Computed values

| Compound | Space group | System | Functional | Remark | Result |
|---|---|---|---|---|---|
| Ti3Ni5 | Ibam | - | r²SCAN | - | real dielectric function ε1(633 nm) 11; absorptive part ε2 of the complex permittivity for 633 nm light 27 |
| ordered MgTe₀.₅Se₀.₅ | Pmc2₁ | - | PET-OMat-S (machine-learned potential) | - | ΔE_mix vs. P63mc MgTe and P63mc MgSe 11.01 meV per atom |
| Ga₂RuHf₂ | P4/mbm | - | r²SCAN | - | mean Hf Bader volume 14.3 Å3; mean Ru Bader volume 21.9 Å3; mean Ga Bader volume 17.2 Å3 |
| PdO2 | Pnnm | - | r²SCAN + SOC | The undoped crystal's own electrons and holes change the coefficient by 10 μV/K or more up to 10²⁰ per cm³ at 600 K and up to 10²¹ at 900 K, and the second set's often at heavier doping and lower temperature too. Those values, of which some even have their sign reversed, hang on the gap, and on giving electrons and holes the same relaxation time. r2SCAN usually makes a gap too narrow. HSE06 gives these bands a gap of 1.41 eV | undoped a-axis Seebeck coefficient at room temperature -34 μV/K; undoped a-axis Seebeck coefficient at 600 K -109 μV/K; undoped a-axis Seebeck coefficient at 900 K -129 μV/K; thermoelectric power of the undoped crystal parallel to the b axis at room temperature 267 μV/K; thermoelectric power of the undoped crystal parallel to the b axis at 600 K 41 μV/K; thermoelectric power of the undoped crystal parallel to the b axis at 900 K -17 μV/K |
| MnFr₂Se₂ | Ibam | - | r²SCAN+rVV10 | - | Mn-site μ_spin magnitude (incl. SOC) 4.21 μ_B |
| Ce₈C₄O₃ | C2/m | - | r²SCAN | - | g(EF) 0.96 per eV per atom |
| TiSrSiO₅ | C2/c | silicon monovacancy (VSi), in the growth that favours it most | r²SCAN with HSE06 band edges | - | defect formation energy at mid-gap 4.14 eV |
| Na4IrO4 | I4/m | - | r²SCAN | - | mean Na Bader volume 8.3 Å3; mean Ir Bader volume 22.1 Å3; mean O Bader volume 15.8 Å3 |
| Sn₂Zn₂AsP₃ | C2 | phosphorus-site oxygen (OP), site 2b at 0 0.78 0.5 | r²SCAN with HSE06 band edges | further charges may be stable | zero-phonon energy for electron capture at a centre of charge 0 0.70 eV; relaxation energy for electron capture in charge state 0 0.46 eV; average phonon energy ⟨ħω⟩ for electron trapping at a defect of charge 0 18 meV; lower bound on the electron–phonon coupling strength (Huang–Rhys S) for electron capture at defect charge 0 24.8; classical NMP barrier (e⁻ capture, initial charge state 0) 0.03 eV |
| AuGeAs | P3m1 | - | PET-OMat-S (machine-learned potential) | doubtful: it relaxed to a cell whose proportions differ from the given one's by over 8% | ΔHf 0.1 eV atom⁻¹ |
| Cu₂EuCa₂O₄Cl₂ | I4/mmm | - | r²SCAN+U | - | ΔHf -2.3 eV atom⁻¹ |
| Ca₂Sb₂S₅ | P2₁/c | - | r²SCAN+rVV10 shifted to the HSE06 gap | - | refractive index at 589 nm nearly normal to the bc plane 2.85; index of refraction for b-polarized light (589 nm) 3.23; RI at 589 nm (6° from the c axis) 3.30 |
| GaAlIn₂P₂Sb₂ | Pm | - | r²SCAN | - | ΔHf -0.3 eV atom⁻¹ |
| Sm2O3 | Ia-3 | - | r²SCAN shifted to the HSE06 gap | - | direct optical absorption onset E_onset at 10 μm⁻¹ 5.93 eV; direct contribution to the absorption coefficient at 589 nm 0.00 per μm; ideal solar cell efficiency for a 0.5 μm thick absorber with direct absorption only 0.0 % |
| Ru₃TaSc₂ | Cmmm | - | r²SCAN | - | shear modulus μ 97.4 GPa; Young's modulus 250 GPa; Poisson's ratio 0.28; volumetric mass density 9.89 g cm⁻³; inverse volume compressibility 190 GPa; Ranganathan–Ostoja-Starzewski anisotropy index 0.29 |
| Ga₂In₃P₂Sb₃ | R3m | - | PET-OMAD-S (machine-learned potential) | - | lowest zone-center optical phonon frequency (negative if imaginary) 25.81 cm⁻¹ |
| ordered Ba₀.₅Ca₀.₅ | Pmma | - | r²SCAN | - | ε″ (interband, 3 eV) 3.2; ε″ (interband, 5 eV) 2.4 |
| FeMnGe | Pmmn | +0.8% biaxial strain in the (001) plane | GGA-PBEsol | - | magnetic moment 1.6 Bohr magnetons per atom |
| 3R graphite (carbon) | - | +3.38% shear strain between [1-100] and [11-20] | rVV10 | - | ΔE vs. the undeformed cell 13.70 meV per atom; shear stress τ 14.55 GPa |
| MgSi₂ | R-3m | - | vdW-DF2 | - | average volume per atom 21 Å³ per atom |
| Co₈Mg | I4/mmm | - | r²SCAN + SOC | - | MCA constant 0.088 MJ/m³; MCA energy 0.0070 meV per magnetic atom; magnetic anisotropy field HK 0.14 T; magnetic hardness parameter κ 0.21; theoretical (BH)_max 160 kJ/m³; spin magnetization 1.59 T |
| Co8RhPt | P4/m | - | GAM | - | magnetic moment 1.6 Bohr magnetons per atom |
| MgNiB4 | Pbam | - | r²SCAN | - | average volume per atom 9 Å³ per atom |
| Nb₂CBi₂ | R-3m | - | r²SCAN+rVV10 | - | N_4d(EF) of Nb in states/(eV·Nb atom) 0.75; N_2p(EF) of C in states/(eV·C atom) 0.090; N_6s(EF) of Bi in states/(eV·Bi atom) 0.013; N_6p(EF) of Bi in states/(eV·Bi atom) 0.33 |